Simulation summary

BaIn₂Sr₄ in No. 166
functional: r²SCAN
interband ε2 (3 eV): 7.3
interband ε2 (5 eV): 2.6

BaCsP in No. 129
functional: PBEsol
volume: 41.1 Å³ per atom

LaLuSe₃ in No. 63, start: r²SCAN
functional: G0W0 from r2SCAN
excess of the least direct gap over the band gap by G0W0 from r2SCAN: 0.42 eV

I₆Li₂Pu in No. 162
functional: HSE06
calculated band gap: 1.37 eV

Nb3Fe in Fm-3m, on the lattice of Nb3Ru
functional: HSE06
lowest optical phonon at the zone centre (negative if imaginary): 170.1 cm⁻¹

Ag₂Cr₃NbS₈ in No. 10
functional: r²SCAN
calculated band gap: 0.46 eV

Br₆CrTlY in No. 5
functional: r2SCAN+U+rVV10
sizes of spin moments (with spin-orbit coupling, Cr): 3.58 μB
net spin moment (with spin-orbit coupling): 4.00 μB per formula unit

Pt₉WZn₂ in No. 123
functional: r²SCAN
states at Fermi level with spin-orbit coupling: 0.62 per eV per atom
cohesive energy with spin-orbit coupling: 5.08 eV/atom

NiSbO(PO4) in P21/c
functional: r2SCAN+U+rVV10
largest atomic moment: 1.68 μB
magnetisation: 0.00 T
lead of parallel spins over the best other order: -1 meV per magnetic atom

anatase-type ZrO2 in I41/amd
functional: HSE06
calculated band gap: 5.58 eV
observed: ZrO2 (phase not stated): band gap 5.8 eV (indirect)

olivine-type magnesium thioaluminate
functional: r²SCAN
rms displacement at 298 K (S, a): 0.088 Å
rms displacement at 298 K (S, b): 0.084 Å
rms displacement at 298 K (S, c): 0.082 Å

Ag₂CdGeSeTe₃ in No. 8, uniaxial strain ∥ [100]: +2%
functional: PBEsol
lowest optical phonon at the zone centre (negative if imaginary): 26.81 cm⁻¹

Ta₂C (0001) on a BeO (0001)A substrate
functional: r2SCAN+rVV10
shortest distance across: 2.13 Å
interface dipole: 0.62 eV

lanthanum orthovanadate (LaVO₄) in No. 14
functional: r²SCAN
electron mass (normal to the ab plane): 4.9 m_e
electron mass (along b): 5.0 m_e
electron mass (along a): 13 m_e

C₈Si₇Sn in No. 160
functional: PET-OMat-S+D3(BJ) (machine-learned potential)
lowest optical phonon at the zone centre (negative if imaginary): 78.42 cm⁻¹
mean lattice thermal conductivity at 300 K: 156.9 W/(m K)
lattice thermal conductivity across the c axis at 300 K: 207.2 W/(m K)
lattice thermal conductivity along the c axis at 300 K: 56.11 W/(m K)
mean lattice thermal conductivity at 300 K with a single isotope of each element: 190.8 W/(m K)

InNi₂S₂Se in No. 9
functional: r²SCAN
mean Bader charge (Ni): 0.59 e
mean Bader charge (In): 1.22 e
mean Bader charge (Se): -0.65 e
mean Bader charge (S): -0.88 e

Ga₉Pt₃Y₂ in No. 15
functional: r²SCAN
plasma frequency: 2.14 eV
rms Fermi velocity: 2.67 ×10⁵ m/s
resistivity times mean free path: 30.9 ×10⁻¹⁶ Ω m²
lowest plasma frequency: 2.01 eV
highest plasma frequency: 2.30 eV
resistivity times mean free path along best axis: 28.1 ×10⁻¹⁶ Ω m²

rock-salt yttrium(III) nitride in No. 225, ε_biax = +1.6% in the (110) plane
functional: MACE-MPA-0+D3(BJ) (machine-learned potential)
lowest optical phonon at the zone centre (negative if imaginary): 170.7 cm⁻¹

Mg6In5Bi in Cmmm
functional: r²SCAN
field gradient Vzz (Bi): -25.6 ×10²¹ V/m²
field gradient's asymmetry (Bi): 0.14
quadrupole coupling size (Bi): 261 MHz
highest NQR line (Bi): 43.4 MHz

Ge₇Hf₁₀ in No. 162
functional: r²SCAN
unscreened plasma energy of free electrons: 2.70 eV
least unscreened plasma energy over polarisations: 1.96 eV
lowest plasmon: 18.62 eV
sunlight absorbed by an opaque piece: 48 %
daylight through a 10 nm film: 28 %
width of hyperbolic range: 0.00 eV

Ni₂O₆Sr₃ in No. 167, 600 K
functional: r2SCAN+U
lattice thermal conductivity: 2.6 W/(m K)
isotopically pure lattice thermal conductivity: 2.6 W/(m K)
lattice thermal conductivity in 100 nm grains: 2.2 W/(m K)
lattice thermal diffusivity: 0.84 mm²/s
isochoric heat capacity: 3.08 MJ/(m³ K)
heat capacity weighted anharmonic linewidth percent of frequency: 5.5

Si₂N₂O glass, Ir(Si)
functional: HSE06
remark: this method missed its lab check in oxides; a learned potential made the glass
standard deviation over sites of the vertical level above valence band (charge +1 to 0): 0.33 eV
standard deviation over sites of the vertical level above valence band (charge 0 to -1): 0.41 eV
standard deviation over sites of the vertical level above valence band (charge -1 to 0): 0.62 eV
standard deviation over sites of the vertical level above valence band (charge -1 to -2): 0.61 eV
standard deviation over sites of the vertical level above valence band (charge -2 to -1): 0.64 eV

hexagonal GePd₂ in No. 189
functional: HSE06 with spin–orbit coupling
undoped Seebeck coefficient (a, 300 K): 2 μV/K
undoped Seebeck coefficient (a, 600 K): 4 μV/K
undoped Seebeck coefficient (a, 900 K): 6 μV/K
undoped Seebeck coefficient (c, 300 K): 4 μV/K
undoped Seebeck coefficient (c, 600 K): 7 μV/K
undoped Seebeck coefficient (c, 900 K): 11 μV/K

Na2Ni2TiS4 in C2/m
functional: r²SCAN
net magnetic moment: 0.18 μB per atom

MgPtSm in No. 189
functional: r²SCAN
formation energy: -0.99 eV per atom

Au₈Cu₃Ga₂ in No. 10
functional: r²SCAN
mean interband ε2 from 800 to 2500 nm: 44

alpha-BaCu₂Se₂
functional: r²SCAN
electronic permittivity: 8.97
ionic permittivity: 7.74
refractive index: 2.99
birefringence: 0.210
reflectance below the gap: 0.249
electronic polarisability: 18.8 Å³ per formula unit

ε1-Cu3Ge in Pmmn, Cu migration by the vacancy mechanism, path: the easiest that leads in all three directions
functional: r2SCAN on a learned potential's paths
migration barrier in all three directions: 0.54 eV

Ti₅Si₄ (001)/Ba₂ZrO₄ (001)
functional: r2SCAN+rVV10 with HSE06 band edges
remark: this method failed a lab check: a barrier's change between two metals on one substrate
electron barrier: 0.27 eV
hole barrier: 4.34 eV

Ag₂BaMgO₈V₂ in No. 147, Va(Mg), assuming phase equilibrium with the bulk decomposition products
functional: r2SCAN with HSE06 band edges
formation energy with Fermi level at valence band top (charge -2): 5.43 eV

K3(CO3)F in R-3c
functional: r²SCAN
rms displacement at 298 K (F, c): 0.135 Å
rms displacement at 298 K (F, perpendicular to c): 0.118 Å

Al₂Ru₅Ta₂Ti in No. 123, Fe(Ru) (next to 8 Al), dopant: Fe, 10%
functional: r²SCAN
density of states within about 0.4 eV of the Fermi level: 0.415 states/eV per atom